{"formula": "Ba2 Ir1 N1 Pt1", "sg": "P4/mmm", "xc": "r2SCAN+rVV10", "intensity reflection coefficient at 450 nm [%]": 44, "intensity reflection coefficient at 550 nm [%]": 45, "intensity reflection coefficient at 633 nm [%]": 46, "intensity reflection coefficient at 650 nm [%]": 46}
{"formula": "Co1 Ga1 Mn1 Pt1", "sg": "F-43m", "xc": "r2SCAN", "intensity reflection coefficient at 450 nm [%]": 45, "intensity reflection coefficient at 550 nm [%]": 49, "intensity reflection coefficient at 633 nm [%]": 39, "intensity reflection coefficient at 650 nm [%]": 38}